Crystal & Space group & System & Method & Remark & Result & expt. \\
\hline
CoFe2PaO6 & Pc & - & r²SCAN+U & - & volume 11 Å³/atom & - \\
CsYZn2Te4 & P-3m1 & - & HSE06+D3 & - & volume 32 Å³/atom & - \\
α-SnS & #62 & neodymium-for-tin substitution & hybrid DFT (HSE06) & further charges may be stable; 4f levels left out & transition level above valence band (+1/0) 1.18 eV; transition level below conduction band (+1/0) 0.00 eV & - \\
SrGa$_{2}$Al$_{4}$ & Cmmm & - & DFT (r2SCAN) & - & colour CIELAB (L*) 86; colour CIELAB (a*) -1; colour CIELAB (b*) -3; colour CIELAB (C*) 3 & - \\
Sc$_{7}$IrBr$_{12}$ & R$\bar{3}$ & iridium-193 Mössbauer spectra & r²SCAN+rVV10 & - & isomer shift against Ir metal (Ir) 3.94 mm/s & - \\
Zr$_{9}$In$_{2}$Sn & P4/mmm & - & DFT (r2SCAN) & metallic, and in good metals electrons carry most of the heat & bulk over shear modulus 1.95; longitudinal sound speed 4.86 km/s; transverse sound speed 2.68 km/s; mean sound speed 2.98 km/s; Debye temperature 316 K; minimum lattice thermal conductivity 0.72 W/(m K) & - \\
Cs$_{7}$MgPd$_{4}$I$_{24}$ & Cm & - & DFT (r2SCAN) & - & energy of formation -0.9 eV/atom & - \\
AgZnPO$_{4}$ & P2$_{1}$/c & Cl$_{O}$, on the 4e position, fractional coordinates 0.07, 0.12, 0.19 & hybrid DFT (HSE06) & - & transition level above valence band (+1/-1) 2.85 eV; transition level below conduction band (+1/-1) 0.74 eV & - \\
Nb$_{3}$AtBr$_{7}$ & P3m1 & - & r²SCAN+rVV10 & - & distance to the next valence band of its spin 0.60 eV & - \\
LiCaPt$_{2}$Si$_{2}$ & P$\bar{3}$m1 & - & DFT (r2SCAN) & - & plasma frequency 6.22 eV; rms Fermi velocity 8.53 ×10⁵ m/s; resistivity times mean free path 11.5 ×10⁻¹⁶ Ω m²; lowest plasma frequency 3.19 eV; highest plasma frequency 7.28 eV; resistivity times mean free path along best axis 8.85 ×10⁻¹⁶ Ω m² & - \\
B$_{7}$N$_{6}$P & R3m & - & DFT (LDA) & - & density of states within about 0.4 eV of the Fermi level 0.058 states/eV per atom & - \\
Rb$_{3}$Ce$_{3}$ZrS$_{8}$ & R$\bar{3}$m & - & r²SCAN+rVV10 & - & electron mass (in the ab plane) 0.76 m_e; electron mass (along c) 1.7 m_e & - \\
Y$_{3}$Cu$_{9}$Zn$_{2}$ & Immm & - & DFT (r2SCAN) & - & volume 16 Å³/atom & - \\
Y$_{6}$NiPt & Pmc2$_{1}$ & - & DFT (r2SCAN) & - & states at Fermi level with spin-orbit coupling 0.89 per eV per atom; cohesive energy with spin-orbit coupling 4.75 eV/atom & - \\
Pd$_{3}$Zn & Pmmm & at the lattice parameters of Rh$_{3}$Zn & DFT (r2SCAN) & - & phonon-limited resistivity at 300 K 6 μΩ cm & - \\
Ca$_{4}$ScAg$_{5}$ & P4/mmm & - & DFT (r2SCAN) & - & unscreened plasma energy of free electrons 5.28 eV; least unscreened plasma energy over polarisations 4.64 eV; lowest plasmon 10.41 eV; plasmonic quality −ε1/ε2 at 633 nm 1.0; sunlight absorbed by an opaque piece 31 %; daylight through a 10 nm film 51 % & - \\
ordered ZnS$_{0.5}$Te$_{0.5}$ & P3m1 & ε_[11$\bar{2}$0] = +2%, uniaxial & DFT (r2SCAN) & - & lowest optical phonon at the zone centre (negative if imaginary) 36.60 cm⁻¹ & - \\
Nb$_{2}$Ru$_{3}$Si$_{2}$ & R3m & - & DFT (r2SCAN) & - & bulk modulus 237 GPa & - \\
Cs$_{2}$ZrCl$_{6}$ & P$\bar{3}$m1 & - & DFT-PBEsol & - & shear modulus (Hill average) 6.61 GPa; Young's modulus (Hill average) 16.98 GPa; elastic constant C11 28.72 GPa; elastic constant C12 9.88 GPa; elastic constant C13 5.95 GPa & - \\
TiRu$_{3}$ & Pm$\bar{3}$m & at the lattice parameters of TiCo$_{3}$ & DFT (r2SCAN) & - & lowest optical phonon at the zone centre (negative if imaginary) 219.8 cm⁻¹ & - \\
Sr$_{3}$Ti$_{2}$MoO$_{9}$ & C2/m & - & r²SCAN+U and PBEsol+U & - & electronic permittivity 7.07; ionic permittivity 70.5; refractive index 2.66; birefringence 0.035; reflectance below the gap 0.205; electronic polarisability 29.5 Å³ per formula unit & - \\
Cu2AlBS4 & I-4 & - & DFT (r2SCAN) & - & lattice thermal conductivity in its best direction at 300 K by the Boltzmann equation in r2SCAN 8.03 W/(m K) & - \\
PbRhH2F8 & C2/m & - & r²SCAN+rVV10 & - & calculated band gap 0.2 eV & - \\
Pd$_{2}$HfSb & P6$_{3}$/mmc & - & DFT (r2SCAN) & - & mean Bader charge (Pd) -0.89 e; mean Bader charge (Hf) 1.80 e; mean Bader charge (Sb) -0.01 e & - \\
ThScSn & P6$_{3}$/mmc & - & DFT (r2SCAN) & - & volume 26 Å³/atom & - \\
hcp Al & P63/mmc & at 300 K & DFT (r2SCAN) & metallic, and in good metals electrons carry most of the heat; the lattice part leaves out scattering by electrons, so may be too high & electronic thermal conductivity by Wiedemann Franz at 300 K 300 W/(m K); lattice thermal conductivity 11 W/(m K); isotopically pure lattice thermal conductivity 11 W/(m K); lattice thermal conductivity in 100 nm grains 9.7 W/(m K); lattice thermal diffusivity 4.7 mm²/s; isochoric heat capacity 2.34 MJ/(m³ K); heat capacity weighted anharmonic linewidth percent of frequency 2.5 & Al (Fm-3m): thermal conductivity = 240 W/(m K) (solid) \\
Yb$_{4}$Ni$_{6}$Al$_{23}$ & C2/m & - & DFT (r2SCAN) & - & mean Bader charge (Yb) 1.25 e; mean Bader charge (Ni) -3.79 e; mean Bader charge (Al) 0.77 e & - \\
non-crystalline IGZO (Zn:In:Ga = 43:33:24) & - & - & r²SCAN+rVV10 & a learned potential made the glass & harmonic heat capacity (100 K) 0.199 J/(g K); harmonic heat capacity (150 K) 0.286 J/(g K); harmonic heat capacity (200 K) 0.352 J/(g K); harmonic heat capacity (250 K) 0.400 J/(g K); harmonic heat capacity (300 K) 0.435 J/(g K); harmonic heat capacity (400 K) 0.477 J/(g K) & - \\
lawrencite (FeCl$_{2}$) & - & using the Hubbard-U-corrected r2SCAN-rVV10 structure & r²SCAN+U+rVV10 with independent particles and HSE06's gap, where absorption reaches 1 per μm & - & calculated optical gap 3.64 eV & - \\
C$_{8}$H$_{10}$Cu$_{2}$F$_{4}$N$_{4}$O$_{2}$ & P2$_{1}$/c & - & r²SCAN+rVV10 & - & mean Bader charge (Cu) 1.31 e; mean Bader charge (C) 0.58 e; mean Bader charge (O) -1.25 e; mean Bader charge (N) -1.30 e; mean Bader charge (H) 0.35 e; mean Bader charge (F) -0.77 e & - \\
In$_{3}$Al$_{2}$P$_{2}$Sb$_{3}$ & R3m & ε_[1$\bar{1}$00] = +3%, uniaxial & N12 & - & energy relative to the unstrained cell 4.985 meV/atom; uniaxial stress, positive in tension 1.949 GPa & - \\
Bi$_{4}$Se$_{5}$ & P$\bar{3}$m1 & - & r²SCAN+rVV10 & - & energy of formation -0.4 eV/atom & - \\